| Compound | Space group | Case | Functional | Remark | Result | experiment |
|---|---|---|---|---|---|---|
| CaCo2F6 | P-31m | - | r2SCAN+U | - | magnitude of the Co quadrupole coupling constant 98.4 MHz; position of the highest-frequency peak in the cobalt NQR spectrum 21.1 MHz; EFG Vzz (F) -5.88 ×10²¹ V/m²; η of the EFG at F 0.12 | - |
| tetragonal BaO2 | - | under uniaxial strain of +0.75% in the [001] direction | r2SCAN meta-GGA | doubtful: two programs disagree under PBEsol | unit-cell edge length c 6.909 Å; shortest center-to-vertex distance in the Ba coordination polyhedron 2.714 Å | unstrained BaO2 (CaC2 type, I4/mmm): c = 6.841 Å |
| TiTaFeCo | F-43m | (001) biaxial strain, ε = -2% | r2SCAN+SOC | - | calculated Eg 0.00 eV | - |
| YNi4ZnSn2 | R-3m | - | r2SCAN meta-GGA | - | EFG Vzz (Sn) 9.87 ×10²¹ V/m²; η of the EFG at Sn 0.00 | - |
| Li2Cu2O(SO4)2 | P42 | - | r2SCAN meta-GGA | - | rigidity modulus 25.7 GPa; elastic modulus (E) 63.8 GPa; negative ratio of transverse to axial strain 0.24; density 3.31 g/cc; bulk modulus B 37.3 GPa; universal elastic anisotropy index 1.0 | - |
| (100)-oriented Bi13O20 surface | I23 | terminated by 2 O over 4 Bi, from the bulk band edges | HSE06 hybrid DFT | - | VBM depth below vacuum 5.38 eV | - |
| MnFeCo2 | P4/mmm | - | r2SCAN meta-GGA | - | unscreened free-electron (Drude) plasma energy 4.50 eV; lowest unscreened intraband plasma energy over electric-field directions 4.42 eV; lowest plasmon energy 7.40 eV; solar absorptivity of the opaque material 43 %; daylight transmission at 10 nm thickness 19 %; width of the photon-energy range with hyperbolic dispersion 0.00 eV | - |
| Sc5Hf | Amm2 | - | r2SCAN meta-GGA | - | net μ_spin (SOC) 2.64 μB per formula unit | - |
| (001)-oriented SmPd2Ge2 surface | I4/mmm | terminated by Sm over Ge | r2SCAN meta-GGA | - | electron work function 2.67 eV | - |
| R3m InSe(0001) on Fd-3m Ge(111) | - | - | r2SCAN+rVV10 | - | minimum distance across the interface d_min 3.41 Å | - |
| Sm2Be2GeO7 | P-421m | - | r2SCAN meta-GGA | - | root-mean-square displacement of Sm along one axis at 298 K 0.063 Å; root-mean-square displacement of Be along one axis at 298 K 0.071 Å; root-mean-square displacement of Ge along one axis at 298 K 0.056 Å; root-mean-square displacement of O along one axis at 298 K 0.074 Å | - |
| ordered Cs0.5Li0.5Cl | P4/nmm | - | r2SCAN+rVV10 | - | mean Bader charge on cesium atoms 0.85 e; mean Bader charge on lithium atoms 0.91 e; mean Bader charge on chlorine atoms -0.88 e | - |
| Sr2CaBi2 | P-3m1 | conduction electrons | r2SCAN+SOC | The undoped crystal's own electrons and holes change the coefficient by 10 μV/K or more up to 10¹⁸ per cm³ at 600 K and up to 10¹⁹ at 900 K, and the second set's often at heavier doping and lower temperature too. Those values hang on the gap, and on giving electrons and holes the same relaxation time. r2SCAN usually makes a gap too narrow. HSE06 gives these bands a gap of 0.32 eV | (S²σ/τ)_max at T = 300 K 5.2 ×10¹⁰ W/(m K² s); (S²σ/τ)_max at T = 600 K 16 ×10¹⁰ W/(m K² s); (S²σ/τ)_max at T = 900 K 29 ×10¹⁰ W/(m K² s) | - |
| Sr4SnTe5 | I4/mmm | -1.5% uniaxial strain along [001] | r2SCAN meta-GGA | - | volume 36.3 Å³/atom | - |
| CaCu2SiSe2Te2 | C2 | - | r2SCAN meta-GGA | - | ΔHf -0.61 eV per atom | - |
| MoBr3 | P63/mcm | - | r2SCAN+U+rVV10 | - | Pugh's ratio B/G 2.30; vl 2.19 km/s; vt 1.15 km/s; average acoustic velocity 1.29 km/s; characteristic Debye temperature Θ 124 K; lower limit of lattice thermal conductivity 0.26 W/(m·K) | - |
| amorphous Ge47Sb9Se29Te15 | - | - | r2SCAN+rVV10 | a learned potential made the glass | density 5.19 g/cc | - |
| Ru2Si3 | Pbcn | - | HSE06+SOC | - | intrinsic Seebeck coefficient along the a axis at 600 K 776 μV K⁻¹; intrinsic Seebeck coefficient along the a axis at 900 K 526 μV K⁻¹; Sb (undoped, 600 K) 862 μV K⁻¹; Sb (undoped, 900 K) 608 μV K⁻¹; Sc (undoped, 600 K) -40 μV K⁻¹; Sc (undoped, 900 K) -52 μV K⁻¹ | - |
| Ti5Ir6Zn | Immm | - | r2SCAN meta-GGA | - | density of states at the Fermi level with spin-orbit coupling 0.74 per eV per atom; cohesive energy including spin-orbit coupling 6.12 eV per atom | - |
| La3ZnSi | P-1 | - | r2SCAN meta-GGA | - | single-crystal elastic constant C44 16.9 GPa; single-crystal elastic constant C55 18.1 GPa; single-crystal elastic constant C66 17.4 GPa; single-crystal elastic constant C14 5.6 GPa; single-crystal elastic constant C15 2.1 GPa; single-crystal elastic constant C16 -3.4 GPa | - |
| GaNb3S6 | Cm | - | HSE06 hybrid DFT | - | density 4.67 g/cc; energy above the convex hull of competing phases 77 meV/atom | - |
| (100)-oriented FrNaH2 surface | P4/nmm | t_film = 9.0 Å | r2SCAN+SOC | - | VBM depth below vacuum 3.79 eV | - |
| Ba2AgIn4Sn3 | P-4m2 | - | r2SCAN meta-GGA | - | wavelength of the reflectance dip 650 nm; R at the reflectance dip 55 % | - |
| ZrTaPd4 | Cmmm | - | r2SCAN meta-GGA | - | orbital-resolved DOS at EF for Zr 4d (eV⁻¹ per Zr atom) 0.31; orbital-resolved DOS at EF for Ta 5d (eV⁻¹ per Ta atom) 0.67; orbital-resolved DOS at EF for Pd 4d (eV⁻¹ per Pd atom) 0.091 | - |
| GaSb–InxAl1−xAs (x = 0.875) heterointerface, pseudomorphic on InAs(001) | - | - | HSE06+SOC | - | conduction band offset Ec(In0.875Al0.125As) − Ec(GaSb) -0.749 eV; valence band offset Ev(GaSb) − Ev(In0.875Al0.125As) 0.625 eV; calculated energy gap of GaSb 0.610 eV; calculated energy gap of In0.875Al0.125As 0.487 eV | - |
| Cd4MgSeTe4 | R3m | - | DFT (PBEsol) | - | ΘD (elastic) 166.4 K | - |
| amorphous HfO2 | - | H on O's site | HSE06 hybrid DFT | this method missed its lab check; a learned potential made the glass | 1σ site-to-site variation in the vertical trap level above EV, charge state change 0 to +1 0.27 eV | - |
| Er3Ni13B2 | P6/mmm | - | r2SCAN meta-GGA | - | N(EF) 0.50 per eV per atom | - |
| (102)-oriented MnIrSi surface | Pnma | - | r2SCAN meta-GGA | - | electron work function 4.44 eV | - |
| (100)-oriented CaCu4P2 surface | P4_2/mnm | terminated by P over Cu | r2SCAN meta-GGA | - | surface energy 1.22 J m-2 | - |
| Rb2NaReO4 | I-4 | - | r2SCAN meta-GGA | - | ΔHf -1.80 eV per atom | - |
| K3BiTe3 | P2_13 | - | r2SCAN+rVV10 | without LO-TO splitting | ω_max(Γ) 149 1/cm | - |